Computed values

According to r2SCAN+rVV10, PtHF6 (C2/m, #12) has a magnetic moment of 0.00 μB/formula unit.

According to DFT-r2SCAN, Y4Co2Ni2Sn (Immm) has a total spin moment of 0.00 μB per formula unit.

According to r2SCAN+rVV10, RhInO3 perovskite has a total spin moment per formula unit of 0.00 μB.

According to DFT-HSE06, CrCs4SiBr12 (R-3m, #166) (remark: another spin order may be lower) has a magnetic moment of 2.01 μB/formula unit.

At the HSE06+SOC level, the cesium terbium fluoride Cs3TbF6 (Fm-3m, #225) (remark: other calculations of this phase find no net moment) shows a magnetic moment of 5.93 μB per formula unit.

According to DFT-r2SCAN, the cerium nickel silicide CeNi4Si (Cmmm, #65) has a total magnetic moment per formula unit of 0.00 μ_B.

According to DFT-r2SCAN, HfFeSi3 (Cmmm) has a net moment per formula unit of 0.00 μB.

According to rev-vdW-DF2, Bi2MgTe4 (R-3m) has a total spin moment per formula unit of 0.00 μB.

At the DFT-r2SCAN level, Ti2Nb (P-3m1) shows a magnetic moment of 0.00 μB/formula unit.

At the DFT-r2SCAN level, the potassium cobalt selenide KCo2Se2 (I4/mmm, #139) shows a magnetic moment of 0.00 μB/formula unit.

According to DFT-r2SCAN, the Li-Rh-Ga compound LiRh3Ga2 (Cmmm, #65) has a total magnetic moment of 0.00 μB/formula unit.

At the DFT-r2SCAN level, divanadium hydride (I41/amd, #141) shows a total magnetic moment of 0.00 μB per formula unit.